First-principles data

## SrGa4Sn4 (space group #137)
r2SCAN meta-GGA results
unscreened plasma energy of free electrons: 3.89 eV
least unscreened plasma energy over polarisations: 3.80 eV
lowest plasmon: 12.95 eV
plasmonic quality −ε1/ε2 at 633 nm: 0.83
sunlight absorbed by an opaque piece: 23 %
daylight through a 10 nm film: 12 %

## a-Al26Sr8.9Hf2.8Si2.8O59.3
r²SCAN+rVV10 results
remark: a learned potential made the glass
mean Born charge (Al): 2.63 e
mean Born charge (Hf): 4.29 e
mean Born charge (O): -1.88 e
mean Born charge (Si): 3.05 e
mean Born charge (Sr): 2.47 e

## chalcopyrite CuAlTe2(001)/tetragonal CdSnP2(100), lattice match 2
r²SCAN+rVV10 results
work of separation: 2.14 J/m²
shortest distance across: 2.22 Å

## Tl3H2Br (space group #71), pressure: 1.5 GPa
HSE06 hybrid DFT results
calculated band gap: 0.00 eV

## La2Pt4ZnGe3 (space group #115)
r2SCAN meta-GGA results
resistivity times mean free path along worst axis: 45.6 ×10⁻¹⁶ Ω m²

## CuInTiSe3 (space group #11)
r2SCAN meta-GGA results
absorption of a small sphere in water (400 to 700 nm): 13 μm²/μm³
absorption of a small sphere in water (700 to 1350 nm): 2.9 μm²/μm³

## fcc Cu(100)/orthorhombic SrHfO3(010)
r²SCAN+rVV10 results
shortest distance across: 2.02 Å
interface dipole: 1.43 eV

## Ba4AgBi3O12 (space group #229)
r2SCAN meta-GGA results
remark: has imaginary modes
most imaginary phonon frequency: -104 cm-1

## AgAu7Al2 (space group I4/mmm)
r2SCAN meta-GGA results
unscreened plasma energy of free electrons: 7.17 eV
plasmonic quality −ε1/ε2 at 633 nm: 2.9
sunlight absorbed by an opaque piece: 17 %
daylight through a 10 nm film: 38 %
width of hyperbolic range: 0.00 eV
mean interband ε2 from 800 to 2500 nm: 51

## Ba2SrPbTe2S2 (space group #10)
AM05 results
mean electronic relative permittivity: 7.057
long-wavelength refractive index (mean over directions): 2.657

## SmFe2C2 (space group #139), (100) in-plane biaxial strain of +3%
optB86b-vdW+U+SOC results
net magnetic moment: 1.15 μB/atom

## HfSi on Si(111), with segregated Te
r2SCAN meta-GGA results
interface energy: 1.27 J/m²

## h-yttrium manganite (space group #185)
r²SCAN+U results
energy above hull: 0.0 meV/atom
density: 5.12 g/cm³
experiment: density 5.14 g/cm³ (hexagonal, single crystal)

## cherepanovite (rhodium monoarsenide)
r2SCAN meta-GGA results
shear modulus: 68.9 GPa
Young's modulus: 182 GPa
Poisson ratio: 0.32
density: 9.46 g/cm³
hydrostatic bulk modulus: 172 GPa
universal anisotropy index: 0.13
experiment: density 9.72 g/cm³ (cherepanovite, natural mineral with minor Ru, Pt, Ni, calculated from X-ray cell)

## CrCoIr2 (space group #63)
r2SCAN meta-GGA results
absorption of a small sphere in water (400 to 700 nm): 7.3 μm²/μm³
absorption of a small sphere in water (700 to 1350 nm): 2.8 μm²/μm³

## Ca3Rh6As5 (space group Pmmn)
r2SCAN meta-GGA results
plasma frequency: 2.53 eV
rms Fermi velocity: 2.82 ×10⁵ m/s
resistivity times mean free path: 24.5 ×10⁻¹⁶ Ω m²
lowest plasma frequency: 1.70 eV
highest plasma frequency: 3.01 eV
resistivity times mean free path along best axis: 17.7 ×10⁻¹⁶ Ω m²